{"formula": "Na2MgSnS4", "sg": "#10", "xc": "r2SCAN+rVV10", "density [g/cm3]": 3.30, "energy relative to the most stable decomposition products [meV per atom]": 3, "atomisation energy per atom [eV/atom]": 3.69}
{"formula": "NaMn4O8", "sg": "#3", "xc": "r2SCAN+U", "density [g/cm3]": 4.51, "energy relative to the most stable decomposition products [meV per atom]": 19}